Within HSE06, HfLiO4Rh [Imma, no. 74] is found to have a unit cell volume (Z = 4) of 323.7 Å³.
Within r2SCAN, K2Hg3F8 [C2/m] is found to have a unit cell volume (26 atoms) of 501.8 Å³.